formula & symmetry & method & result \\
\hline
In(101) coating on tetragonal zirconia-type HfO$_{2}$(101) & - & r²SCAN+rVV10 with HSE06 band edges & barrier height Φ$_{Bn}$ 1.81 eV \\
H3 Mo2 Na1 Ni2 O10 & C2/m & r²SCAN+U & Ni NQCC (absolute value) 9.40 MHz; Ni NQR frequency ν$_{NQR}$ (highest line) 5.03 MHz; electric field gradient V$_{zz}$ at Mo -4.89 ×10²¹ V/m²; asymmetry parameter of the electric field gradient at Mo 0.41; Mo NQCC (absolute value) 2.60 MHz; Mo NQR frequency ν$_{NQR}$ (highest line) 0.756 MHz \\